| Compound | Symmetry | Case | Functional | Remark | Initial-state CLS [eV] |
|---|---|---|---|---|---|
| pyrochlore Lu2Ru2O7 | - | O(1s) photoemission peak, reference: IrO2, in space group 136 | r²SCAN | - | -1.30 |
| low-temperature orthorhombic La2NiO4 | - | Ni(2p) photoemission peak, reference: NiAl, in space group 221 | r²SCAN | - | -0.44 |
| La2Cu2O5 | Pbam | Cu 2p core level, reference: copper, in space group 225 | r²SCAN | Divalent Cu's line probably comes out about 2 eV too low, so even the shift's sign may be wrong | -0.22 |
| clinopyroxene CaFeSi2O6 | - | Fe(2p) photoemission peak, reference: LaFePO, in space group 129 | r²SCAN | - | 0.38 |